Simulation summary

Formula  Symmetry  Case  Functional  Result
YI3  No. 148  -  r²SCAN+rVV10  field gradient Vzz (Y) -0.24 ×10²¹ V/m²; field gradient's asymmetry (Y) 0.00; field gradient Vzz (I) -16.4 ×10²¹ V/m²; field gradient's asymmetry (I) 0.06; quadrupole coupling size (I) 274 MHz; highest NQR line (I) 82.0 MHz
Zr3SnO8  No. 121  electrons in the conduction band  HSE06 with spin–orbit coupling  highest power factor over relaxation time (300 K) 15 ×10¹⁰ W/(m K² s); highest power factor over relaxation time (600 K) 33 ×10¹⁰ W/(m K² s); highest power factor over relaxation time (900 K) 41 ×10¹⁰ W/(m K² s)
SrLa2SnO  No. 123  119Sn Mössbauer parameters  r²SCAN+rVV10  isomer shift against CaSnO3 or SnO2 (Sn) 1.74 mm/s; quadrupole splitting (Sn) 0.01 mm/s
Zr2Pt2AlSb  No. 122  -  r²SCAN shifted to the HSE06 gap  computed onset above band gap 0.14 eV; onset of direct absorption at 10 per μm 2.10 eV; direct absorption at 589 nm 10 per μm; efficiency of an ideal solar cell 0.5 μm thick by direct absorption 27.4 %